At the r2SCAN+U level, InFeTeO6 (P42nm, tetragonal) shows an electron density of states mass of 1.0 m_e, an effective density of conduction states at 300 K of 2.5e+19 per cm³, a distance to the next conduction band of its spin of 0.04 eV, a hole mass of 2.0 m_e, a hole density of states mass of 1.9 m_e and an effective density of valence states at 300 K of 6.4e+19 per cm³.
At the r²SCAN level, Na3H2F (C2/c, monoclinic) shows an electron density of states mass of 0.98 m_e, an effective density of conduction states at 300 K of 2.4e+19 per cm³, a distance to the next conduction band of 0.80 eV, a hole mass of 2.1 m_e, a hole density of states mass of 3.8 m_e and an effective density of valence states at 300 K of 1.9e+20 per cm³.
According to r2SCAN+rVV10, Sn2CsCl5 (I4/mcm, tetragonal) has an electron density of states mass of 1.4 m_e, an effective density of conduction states at 300 K of 4.3e+19 per cm³, a distance to the next conduction band of 0.31 eV, a hole mass of 2.8 m_e, a hole density of states mass of 6.0 m_e and an effective density of valence states at 300 K of 3.6e+20 per cm³.
According to r2SCAN+U, KCo4P3O12 (Pnnm, orthorhombic) has an electron density of states mass of 21 m_e, an effective density of conduction states at 300 K of 2.4e+21 per cm³, a distance to the next conduction band of its spin of 0.00 eV, a distance to the conduction bottom of the other spin of 0.50 eV, a hole mass of 15 m_e and a hole density of states mass of 5.4 m_e.